Simulation summary

Calculations on the Ni 2p core level of hexagonal perovskite BaNiO₃ (reference: NiAl, in space group 221) with r²SCAN yield a binding energy relative to the valence band maximum of 854.95 eV, a binding energy shift ΔEB of 2.15 eV, an initial-state CLS of 1.19 eV and a relaxation contribution to the binding energy shift of 0.96 eV.
Calculations on the Mg 2p core level of Ba₃MgRuIrO₉ (P-3m1, no. 164) (reference: magnesium, in space group 194) with r²SCAN yield a binding energy relative to the valence band maximum of 49.09 eV, a binding energy shift ΔEB of -0.41 eV, an initial-state CLS of -2.05 eV and a relaxation contribution to the binding energy shift of 1.64 eV.
Calculations on the Hg 4f7/2 core level of ordered Hg₀.₂₅Cd₀.₇₅Te (P-43m, no. 215) with HSE yield a binding energy relative to the valence band maximum of 98.44 eV.
Calculations on the Ti 2p core level of La2TiO5 (Pnma) (reference: titanium, in space group 194) with r²SCAN yield a binding energy relative to the valence band maximum of 455.01 eV, a binding energy shift ΔEB of 1.21 eV, an initial-state CLS of -0.87 eV and a relaxation contribution to the binding energy shift of 2.08 eV.
Calculations on the Ga 2p3/2 core level of β-Ga₂O₃ (C2/m, no. 12) with HSE yield a binding energy relative to the valence band maximum of 1111.87 eV.
Calculations on the O 1s core level of BaSiO3 (P212121) (reference: IrO2, in space group 136) with r²SCAN yield a binding energy relative to the valence band maximum of 528.66 eV, a binding energy shift ΔEB of -1.34 eV, an initial-state CLS of -3.94 eV and a relaxation contribution to the binding energy shift of 2.60 eV.
With HSE, we obtain for the Ni 2p3/2 core level of ilmenite NiTiO3 (R-3) a binding energy relative to the valence band maximum of 851.12 eV.
With r²SCAN, we obtain for the Sb 3d core level of trirutile NiSb₂O₆ (reference: antimony, in space group 166) a binding energy relative to the valence band maximum of 529.35 eV, a binding energy shift ΔEB of 1.15 eV, an initial-state CLS of -0.45 eV and a relaxation contribution to the binding energy shift of 1.60 eV.
Calculations on the As 3d5/2 core level of chalcopyrite MgSiAs₂ with HSE yield a binding energy relative to the valence band maximum of 39.68 eV.
Calculations on the Si 2p3/2 core level of ordered Ge₀.₂₅Si₀.₇₅O₂ (P3₂21, no. 154) with HSE yield a binding energy relative to the valence band maximum of 98.67 eV.
Calculations on the Cd 3d core level of ordered Hg₀.₇₅Cd₀.₂₅S (I-42m, no. 121) (reference: cadmium, in space group 194) with r²SCAN yield a binding energy relative to the valence band maximum of 404.19 eV, a binding energy shift ΔEB of -1.01 eV, an initial-state CLS of -1.92 eV and a relaxation contribution to the binding energy shift of 0.91 eV.
With r²SCAN, we obtain for the Ti 2p core level of tialite (Al₂TiO₅) (reference: titanium, in space group 194) a binding energy relative to the valence band maximum of 455.53 eV, a binding energy shift ΔEB of 1.73 eV, an initial-state CLS of -0.40 eV and a relaxation contribution to the binding energy shift of 2.13 eV.
With r²SCAN, we obtain for the Ag 3d core level of Ag₃TaS₄ (P-43m, no. 215) (reference: silver, in space group 225) a binding energy relative to the valence band maximum of 367.95 eV, a binding energy shift ΔEB of -0.35 eV, an initial-state CLS of -1.20 eV and a relaxation contribution to the binding energy shift of 0.85 eV.
With HSE, we obtain for the O 1s core level of cubic SrTiO3 (Pm-3m) a binding energy relative to the valence band maximum of 526.40 eV.
Calculations on the Si 2p3/2 core level of beta-Sr₂SiO₄ (P2₁/c, no. 14) with HSE yield a binding energy relative to the valence band maximum of 97.92 eV.
Calculations on the O 1s core level of Sr₂SnO₄ (P4₂/ncm, no. 138) with HSE yield a binding energy relative to the valence band maximum of 526.26 eV.